First-principles data

Ga0.933P0.067N (P6_3mc, No. 186), chemically disordered alloy by r²SCAN (remark: The cell didn't keep the structure that is given, since its atoms moved up to 0.9 Å from their sites, so its values are those of a distorted form; The semilocal gap was 1.04 eV narrower at other k-points than at the end members' valleys, so the gap is too wide by about that) → energy of formation -0.55 eV per atom
Ga4GeSb2Te (I-42m, No. 121), (100) facet, 15.1 Å slab by r²SCAN → surface energy 0.82 J/m²
CuGa3Ir4La2 (P-4m2, No. 115) by r²SCAN → permittivity at 633 nm (ε1) 4.0, permittivity at 633 nm (ε2) 25
La5Sb2 (C2/c, No. 15) by r2SCAN+rVV10 → volume 34.5 Å³ per atom
TaSi3 on amorphous ZrO2 by r²SCAN (remark: a learned potential made the glass; this method failed a lab check: effective work function on HfO₂) → effective work function 4.005 eV
Pd9Ga2Bi (P4/mmm) by r²SCAN → unscreened plasma energy of free electrons 3.13 eV, least unscreened plasma energy over polarisations 3.07 eV, plasmonic quality −ε1/ε2 at 633 nm 0.25, sunlight absorbed by an opaque piece 36 %, daylight through a 10 nm film 14 %, width of hyperbolic range 0.00 eV
SrNi4As2 (Cmmm) by r²SCAN → interband ε2 (3 eV) 6.5, interband ε2 (5 eV) 6.3
Mg2O12Zr5 (P-1, No. 2) by r²SCAN → bulk modulus 184 GPa
C10H8Cl2Cu2N2 (P-1) by r2SCAN+rVV10 → electron density of states mass 9.1 m_e, effective density of conduction states at 300 K 6.9e+20 per cm³, distance to the next conduction band 0.03 eV, hole density of states mass 18 m_e, effective density of valence states at 300 K 1.9e+21 per cm³, distance to the next valence band 0.15 eV
Cl6CrCuK (C2, No. 5) by r2SCAN+U+rVV10 → Neel temperature 13 K, mean field temperature 53 K, Curie Weiss temperature -24 K, magnon bandwidth 27 meV, fastest magnon speed 3.3 km/s
P-4m2 AlInP2(112) [zincblende (110)] on a P-4m2 InGaAs2(100) [zincblende (110)] substrate, coincidence cell 4 by r2SCAN+rVV10 → work of separation 1.69 J/m², shortest distance across 2.39 Å, interface dipole -0.07 eV
NbRu3Zr2 (Cmmm, No. 65) by r²SCAN → states at the Fermi level per eV per atom of its element (Zr 4d) 0.31, states at the Fermi level per eV per atom of its element (Nb 4d) 0.85, states at the Fermi level per eV per atom of its element (Ru 4d) 0.67
Mn2RuSn (I-4m2, No. 119) by r²SCAN → states at Fermi level with spin-orbit coupling 0.35 per eV per atom
CaGa5Ru (P4/mmm, No. 123) by r²SCAN → volume 18.2 Å³ per atom
amorphous Ge34As30Te22Se14 by r2SCAN with HSE06's shift (remark: a learned potential made the glass; this method failed a lab check: Tauc gap, between like materials) → calculated Tauc gap 0.563 eV
AlIrMgRh (F-43m, No. 216), (001) in-plane biaxial strain of +2% by SCAN → volume 13.9 Å³ per atom
hexagonal ZnIn2S4 (P-3m1), at 300 K by r2SCAN+rVV10 → lattice thermal conductivity (a) 5.7 W/(m K), lattice thermal conductivity (b) 5.7 W/(m K), lattice thermal conductivity (c) 0.82 W/(m K)
Cu2O7V2 (P2_1/c, No. 14), gap: HSE06, wavelength: 193, period: 100, width: 30, height: 150 by Meep, on r2SCAN+U with the gap of HSE06 → wire-grid extinction ratio at 193 nm 50.4 dB, wire-grid transmittance at 193 nm 27 %
BaZnF4 (Cmc21), Zn on Ba's site, in the growth that favours it most by r2SCAN with HSE06 band edges → formation energy with Fermi level at valence band top (charge 0) 1.16 eV, formation energy with Fermi level at valence band top (charge -1) 7.14 eV, formation energy with Fermi level at valence band top (charge -2) 12.79 eV
Pd2S3 (Pmmn, No. 59) by r2SCAN+rVV10 shifted to the HSE06 gap → refractive index at 589 nm (along a) 4.21, refractive index at 589 nm (along b) 5.17, refractive index at 589 nm (along c) 3.42
Bi2O2Se (C2/c, No. 15), p-type conduction by HSE06 with spin–orbit coupling → Seebeck coefficient at 300 K (doping 1e+18 per cm³) 643 μV/K, Seebeck coefficient at 300 K (doping 1e+19 per cm³) 445 μV/K, Seebeck coefficient at 300 K (doping 1e+20 per cm³) 256 μV/K, Seebeck coefficient at 300 K (doping 1e+21 per cm³) 115 μV/K
PdS2Se4Ta2 (C2/m, No. 12) by r2SCAN+rVV10 → barrier to sliding 4.69 meV/Å², barrier to sliding, at the harder gap if there are two 4.69 meV/Å²
Ge7H8N2O15 (C2/c, No. 15) by r²SCAN → mean Bader basin volume (N) 15.3 Å³, mean Bader basin volume (H) 2.6 Å³, mean Bader basin volume (Ge) 7.5 Å³, mean Bader basin volume (O) 15.9 Å³
Ag4GeSSe5Si (Cm, No. 8) by AM05 (remark: doubtful: it includes the strain energy of another functional's geometry) → energy of formation -0.17 eV per atom